First-principles data

[HSE06+D3(BJ)] In3AlS6 (Cm): calculated energy band gap = 1.46 eV
[LC-ωPBE] B2NP (P3m1), -1.5% (11-20) biaxial strain: calculated energy band gap = 5.71 eV
[LAK] K3Ta2AsSe11 (Cc), geometry from r2SCAN plus rVV10 nonlocal correlation: calculated energy band gap = 1.66 eV
[HSE06+D3(BJ)] TeSe2 (C2), P = 2 GPa: calculated energy band gap = 0.83 eV
[r2SCAN+U] Li4NiRuO6 (C2): calculated energy band gap = 0.88 eV
[HSE06] Ga2Al3P4As (Imm2), P = 4 GPa: calculated energy band gap = 2.10 eV
[HISS] ZnBi2F8 (C2/m), (010) surface, 7.3 Å film: calculated energy band gap = 6.52 eV
[r2SCAN0+SOC] Cd4S2SeTe (R3m), uniaxial [1-100] strain of -0.75%: calculated energy band gap = 1.34 eV
[TASK] Al2ZnSnN4 (Pm), on the lattice of Sc2ZnSnN4: calculated energy band gap = 1.51 eV
[HSE06] bismuth tetrathiophosphate (Ibca), geometry from r2SCAN plus rVV10 nonlocal correlation: calculated energy band gap = 2.30 eV
[LDA] TiW2Al5 (P4/mmm): calculated energy band gap = 0.00 eV
[PBEsol] TaMoC2 (P-6m2), superlattice, 3/3 stacking: calculated energy band gap = 0.00 eV
[PBEsol] Mg4Rh2Ag3 (P-3m1): calculated energy band gap = 0.00 eV
[HSE06] CaVxSn1−xO3 (x = 0.125) (Pnma), statistically disordered mixed crystal: calculated energy band gap = 2.90 eV
[HSE06] rhombohedral Ba2BiSbO6: calculated energy band gap = 2.87 eV
[HSE06] InAl2N3 (P3m1), uniaxial [0001] strain of -2%: calculated energy band gap = 2.50 eV